Simulation summary

Sn₆AgNi₂ (C2/m, No. 12)
functional: PBEsol
volume of the conventional unit cell: 374.9 Å³
number of atoms in the cell: 18
volume per atom: 20.83 Å³

Zr₆HfSc (Amm2, No. 38)
functional: r²SCAN
volume of the conventional unit cell (16 atoms): 374.0 Å³

ZnSiN₂ (Ima2, No. 46)
functional: r²SCAN
volume of the conventional unit cell (16 atoms): 189.6 Å³

VCrO₃F (Amm2, No. 38)
functional: PBE+U
volume of the conventional unit cell: 130.7 Å³
number of formula units Z: 2

TlOCl (Pmmn, No. 59)
functional: r²SCAN+D3(BJ)
volume of the conventional unit cell (6 atoms): 126.1 Å³

PdCoSi₂ (P2₁, No. 4)
functional: MACE-MPA-0 (machine-learned potential)
volume of the conventional unit cell (8 atoms): 98.81 Å³
volume per atom: 12.35 Å³

Ti4CN3 (Pm-3m)
functional: LAK
volume of the conventional unit cell: 79.19 Å³
number of atoms in the cell: 8

cubic TaBiBa₂O₆ (Fm3̄m, No. 225)
functional: PET-OMat-S (machine-learned potential)
volume of the conventional unit cell (Z = 4): 655.4 Å³

tetragonal Fe2B (I4/mcm)
functional: r²SCAN+D3
volume of the conventional unit cell: 108.5 Å³
number of formula units Z: 4
volume per atom: 9.040 Å³

ZnGeCS (Pmm2, No. 25)
functional: PBE
volume of the conventional unit cell (4 atoms): 64.73 Å³

NbZr₃CN₃ (Amm2, No. 38)
functional: r²SCAN
volume of the conventional unit cell: 191.2 Å³
number of formula units Z: 2

wurtzite AlP (P6₃mc, No. 186)
functional: PBE
volume of the conventional unit cell: 83.44 Å³
number of formula units Z: 2